Calculated properties

At the DFT-PBEsol level, Sb<sub>2</sub>POCl (P4/nmm) shows a unit cell volume (Z = 2) of 204.9 Å³.

According to DFT-PBEsol, HfZrN<sub>2</sub> (P-6m2) has a unit cell volume of 46.36 Å³ and a number of formula units Z of 1.

At the DFT (r2SCAN) level, SnV<sub>2</sub>O<sub>6</sub> (P-31m) shows a cell volume V (Z = 1) of 93.51 Å³ and a volume per atom of 10.39 Å³.

According to r2SCAN+rVV10, potassium triselenide (Cmc2<sub>1</sub>) has a unit cell volume (20 atoms) of 597.0 Å³ and a volume per atom of 29.85 Å³.